Simulation summary

At the r²SCAN level, YbNi<sub>4</sub>P<sub>2</sub> [P4<sub>2</sub>/mnm] shows an average Bader charge of Yb of 1.47 e, an average Bader charge of Ni of 0.01 e and an average Bader charge of P of -0.75 e.
At the revPBE0 level, wurtzite MgTe [P63mc] shows a theoretical minimum direct band gap of 4.061 eV. In experiments on MgTe (P63mc), the band gap is 3.49 eV (β, wurtzite, direct).
According to r²SCAN+rVV10, the (001) surface plane of CuMnTe<sub>4</sub> [P2/m] (Te-terminated, with Cu beneath and, on the other side, Te-terminated, with Mn beneath) has an avg. surface energy γ<sub>s</sub> of 0.47 J m-2 and a mean tensile surface stress averaged over in-plane directions of 0.1 N/m.
According to r²SCAN, Sr<sub>2</sub>PdSn<sub>2</sub>O<sub>8</sub> [C2/m] has an electron DOS mass m<sub>de</sub> of 2.8 mₑ, a conduction-band effective DOS at 300 K of 1.2e+20 cm⁻³, a gap to the next-higher conduction band of 0.31 eV, a hole effective mass m<sub>h</sub>* of 14 mₑ, a hole density-of-states effective mass of 18 mₑ and a valence-band effective DOS at 300 K of 1.8e+21 cm⁻³.
According to r²SCAN, the (110) surface plane of Heusler Ru<sub>2</sub>CrGe (Ru<sub>2</sub>CrGe-terminated, with Ru<sub>2</sub>CrGe beneath, from the bulk band edges) has a surface electron affinity χ of 3.95 eV.
According to r²SCAN, Ta2Co3P [P63/mmc] has a paramagnetic Curie–Weiss temperature of 28 K.
According to r²SCAN+rVV10, the (40-1) surface plane of Mn<sub>2</sub>TaSe<sub>6</sub> [C2/m] (terminated by Se (out of MnSe), with Mn (out of MnSe) and Se beneath) has an on-site magnetic moment μ of the outermost Mn atoms of 3.61 μB.
At the HSE level, Ag<sub>5</sub>Mg<sub>3</sub> [C2/m] (lattice parameters set to Ag<sub>5</sub>Ga<sub>3</sub> values) shows a theoretical energy band gap of 0.00 eV.
At the r²SCAN level, Ti10BSb6 [P-31m] shows a ħω_p of 2.18 eV, a √⟨v_F²⟩ of 2.20 ×10⁵ m/s, a ρ<sub>0</sub> × λ of 24.9 ×10⁻¹⁶ Ω m², a lowest free-carrier plasma energy of 1.63 eV, a maximum plasma frequency of 2.99 eV and a ρ × λ (best axis) of 14.3 ×10⁻¹⁶ Ω m².
At the r²SCAN level, MgGa<sub>2</sub>SiN<sub>4</sub> [I-42m] shows an electron effective mass in the ab plane of 0.27 mₑ and a m<sub>e</sub>*[001] of 0.31 mₑ.
According to r²SCAN, Mn6Fe7 [R-3m] has a shortest Fe–Fe bond length of 2.34 Å, a shortest Mn–Mn bond length of 2.40 Å and a shortest Mn–Fe distance of 2.62 Å.
According to r²SCAN with HSE06 band edges, a Cl<sub>O</sub> center in PtP<sub>2</sub>O<sub>6</sub> [Pmna] (8i, frac. coords. 0.11 0.26 0.83, growth conditions minimizing the defect's E<sub>form</sub>) has an E<sub>form</sub> at the VBM (q = +1) of 1.37 eV, an E<sub>form</sub> at the VBM (q = 0) of 3.57 eV and an E<sub>form</sub> at the VBM (q = -1) of 6.04 eV.
At the r²SCAN shifted to the HSE06 gap level, Na<sub>2</sub>Hg(HF<sub>2</sub>)F<sub>4</sub> [Pnnm] shows a theoretical E<sub>onset</sub> − E<sub>g</sub> of 1.19 eV, an optical absorption edge at 10 μm⁻¹ (direct transitions only) of 3.75 eV, a linear absorption coefficient (direct transitions, 589 nm) of 0.00 per μm and an ideal solar cell efficiency for a 0.5 μm thick absorber with direct absorption only of 1.0 %.
According to r²SCAN, La2IrPdP2O2 [P-4m2] has a ħω_p of 3.82 eV, a √⟨v_F²⟩ of 4.53 ×10⁵ m/s, a ρ<sub>0</sub> × λ of 18.5 ×10⁻¹⁶ Ω m², a lowest free-carrier plasma energy of 0.36 eV, a maximum plasma frequency of 4.67 eV and a ρ × λ (best axis) of 12.3 ×10⁻¹⁶ Ω m².
According to r²SCAN, CrRuIr<sub>2</sub> [Pmm2] has a largest magnetic moment from the spin density integrated over an atomic sphere of 2.23 μB.
At the r²SCAN level, Nb on Ti's site in amorphous SrTiO3 (mean over sites) (remark: the same calculation in HSE06 failed its lab check; a learned potential made the glass) shows a (+1/0) charge transition level above the VBM of 3.16 eV, a (0/-1) charge transition level above the VBM of 3.55 eV and a (+1/-1) charge transition level above the VBM of 3.35 eV.
According to r²SCAN, the (001) surface plane of L10 CrPt has a work function Φ of 4.53 eV.
At the r²SCAN level, Co<sub>14</sub>NiIr [P4/mmm] shows an E<sub>form</sub> of 0.01 eV/atom.
At the r²SCAN level, SrCu4Si2 [Cmmm] shows a ρλ along the worst axis of 12.0 ×10⁻¹⁶ Ω m².
According to r²SCAN, the (110) surface plane of Cd<sub>4</sub>Al<sub>6</sub>O<sub>12</sub>Te [I-43m] has a surface energy of 1.23 J m-2.
According to r²SCAN + SOC, omeiite (OsAs<sub>2</sub>) (remark: The undoped crystal's own electrons and holes change the coefficient by 10 μV/K or more up to 10¹⁸ per cm³ at 600 K and up to 10¹⁹ at 900 K, and the second set's often at heavier doping and lower temperature too. Those values, of which some even have their sign reversed, hang on the gap, and on giving electrons and holes the same relaxation time. r2SCAN usually makes a gap too narrow. HSE06 gives these bands a gap of 1.20 eV) has a S<sub>undoped</sub>(600 K) with DOS scattering of -330 μV/K and a S<sub>undoped</sub>(900 K) with DOS scattering of -272 μV/K.
According to r²SCAN, Pt2Sb [Aea2] has a ρλ along the worst axis of 24.4 ×10⁻¹⁶ Ω m².
According to r²SCAN, Fe2Ru3RhSn2 [P-4m2] has a shear modulus of 100 GPa and an elastic modulus of 260 GPa.
At the r²SCAN level, Ti<sub>3</sub>Rh<sub>2</sub>Pt<sub>2</sub> [C2/m] shows an average Bader charge of Ti of 1.52 e, an average Bader charge of Rh of -1.03 e and an average Bader charge of Pt of -1.26 e.
At the r²SCAN level, Ba<sub>2</sub>SnPbO<sub>6</sub> [C2/m] (-2% uniaxial deformation along [100]) shows a lowest ω<sub>opt</sub>(Γ) (< 0 if imaginary) of 35.34 1/cm.
According to GGA-PBEsol, Ti6MoWGe4 [C2/m] has a lowest ω<sub>opt</sub>(Γ) (< 0 if imaginary) of 99.28 1/cm.
According to r²SCAN+D3(BJ), Mg2Zn4S3Se3 [P2/m] has a theoretical energy band gap of 0.23 eV.
According to r²SCAN, a neutral O<sub>i</sub> center in TiW<sub>7</sub> [P4/mmm] (simulation box of 32 atoms) has a largest atomic shift in the host crystal of 0.304 Å.
At the r²SCAN+rVV10 level, BaLaCuSe<sub>3</sub> [Cmcm] shows a stiffness matrix element C<sub>44</sub> of 4.3 GPa, a stiffness matrix element C<sub>55</sub> of 28.7 GPa and a stiffness matrix element C<sub>66</sub> of 37.7 GPa.
At the r²SCAN+U level, NaLiPuCl<sub>6</sub> [P-31c] shows a volume magnetization μ<sub>0M</sub> of 0.20 T.
At the PET-OMAD-S+D3(BJ) (machine-learned potential) level, InGa<sub>5</sub>BAs<sub>7</sub> [R3m] shows an elastic stiffness coefficient c<sub>44</sub> of 30.18 GPa, a Voigt-Reuss-Hill Poisson ratio ν<sub>VRH</sub> of 0.290, a Vickers hardness predicted by an empirical model of 5.362 GPa, a longitudinal sound velocity v<sub>l</sub> (polycrystalline) of 4.663 km/s, a polycrystalline shear wave velocity of 2.536 km/s and a Debye temperature (elastic) of 303.1 K.
According to GGA-PBEsol, CsAgBr<sub>2</sub> [R-3m] (remark: doubtful) has a directionally averaged hole effective mass (harmonic mean) of 1.069 mₑ.